Calculated properties

Q: What does HSE give for substitutional sulfur on the fluorine site in silver tetrafluoroaurate [I4/mcm, no. 140]?
A: The (0/+1) level relative to the valence band maximum is 0.44 eV, the (0/+1) level's depth below the conduction band minimum is 2.22 eV, the (−1/0) level relative to the valence band maximum is 2.07 eV and the (−1/0) level's depth below the conduction band minimum is 0.60 eV.

Q: What does r²SCAN with HSE06 band edges give for substitutional phosphorus on the silicon site in Pr₅Si₂O₈(SeO₃)₃F [P1̄, no. 2] (Wyckoff position 2i (0.12, 0.72, 0.38), at the chemical potential limit that most favours the defect)?
A: The defect formation energy ΔH_D,q (q = +1, E_F = E_V) is -2.59 eV, the defect formation energy ΔH_D,q (q = 0, E_F = E_V) is 1.14 eV and the defect formation energy ΔH_D,q (q = -1, E_F = E_V) is 5.03 eV.

Q: What does PET-OMat-S (machine-learned potential) give for Mo₃Mg [Pm3̄n, no. 223] (same cell size and shape as Mo₃Zn)?
A: The bulk modulus K is 216 GPa.

Task: estimate the r²SCAN result for ScNi₂Si₂ [I4/mmm, no. 139].
Answer: TCR at 300 K 0.39 % per K, ρ(77 K) 2.0 micro-ohm cm, 8 nm wire resistivity at 300 K along the best of three axes 18 micro-ohm cm, current-weighted average electron MFP ⟨ℓ⟩ at 300 K 6.6 nm, Drude relaxation time at 300 K 12 fs and electronic thermal conductivity κ_e at 300 K estimated using the Wiedemann-Franz law 46 W/mK

Task: estimate the r²SCAN result for SrCo₆Ga₁₂ [R3̄m, no. 166].
Answer: electric field gradient V_zz at Sr 0.54 ×10²¹ V/m², asymmetry parameter η of the Sr EFG tensor 0.00, absolute value of the nuclear quadrupole coupling constant of strontium 3.98 MHz, highest-frequency Sr NQR line 0.663 MHz, electric field gradient V_zz at Co 0.93 ×10²¹ V/m² and asymmetry parameter η of the Co EFG tensor 0.71

Task: estimate the r²SCAN result for C₁₃H₁₆O₂ [P2₁, no. 4].
Answer: r²SCAN energy gap without spin-orbit interaction 3.10 eV

Task: estimate the r²SCAN result for DyPS₄ [I4₁/acd, no. 142] (remark: without LO-TO splitting).
Answer: highest optical phonon frequency at Γ 602 1/cm

Q: What does r²SCAN give for LaRu₂Ga₂ [I4/mmm, no. 139]?
A: The electric field gradient V_zz at La is -13.5 ×10²¹ V/m², the asymmetry parameter η of the La EFG tensor is 0.00, the absolute value of the nuclear quadrupole coupling constant of lanthanum is 67.1 MHz, the highest-frequency La NQR line is 14.4 MHz, the electric field gradient V_zz at Ru is 9.13 ×10²¹ V/m² and the asymmetry parameter η of the Ru EFG tensor is 0.00.

Q: What does r²SCAN give for ZrCo₅B₂ [Immm, no. 71]?
A: The mean net atomic charge of Zr from Bader analysis is 1.73 e, the mean net atomic charge of Co from Bader analysis is -0.07 e and the mean net atomic charge of B from Bader analysis is -0.68 e.

Q: What does r²SCAN+rVV10 shifted to the HSE06 gap give for CaPa2S6 [P-31m]?
A: The direct absorption edge (α = 1 μm⁻¹) is 2.94 eV, the calculated onset energy in excess of the band gap E_g is 0.18 eV, the direct absorption edge (α = 10 μm⁻¹) is 3.08 eV, the linear absorption coefficient (direct transitions, 589 nm) is 0.00 per μm and the maximum theoretical PV efficiency for a 0.5-micrometer-thick absorber (direct absorption only) is 5.2 %.

Task: estimate the r²SCAN+rVV10 result for LiTl₂ScCl₆ [Fm3̄m, no. 225].
Answer: bulk modulus K 32 GPa

Task: estimate the r²SCAN result for Li₄YNp₃S₈ [R3̄m, no. 166].
Answer: electron effective mass in the ab plane 0.34 m₀ and electron effective mass along c 0.60 m₀